First-principles data

1. ZnSiP in C2/m: r2SCAN + SOC (remark: The undoped crystal's own electrons and holes change the coefficient by 10 μV/K or more up to 10¹⁹ per cm³ at 300 K, up to 10²⁰ at 600 K and up to 10²⁰ at 900 K, and the second set's often at heavier doping and lower temperature too. Those values, of which some even have their sign reversed, hang on the overlap, and on giving electrons and holes the same relaxation time. r2SCAN can close a real gap. HSE06 gives these bands a gap of 0.37 eV) intrinsic thermopower at room temperature with a scattering rate proportional to the density of states -28 uV/K, intrinsic thermopower at 600 K with a scattering rate proportional to the density of states -34 uV/K, intrinsic thermopower at 900 K with a scattering rate proportional to the density of states -26 uV/K
2. BiSbSTe2 in Cm, +1% uniaxial strain along [010]: LMBJ calculated minimum direct band gap 0.686 eV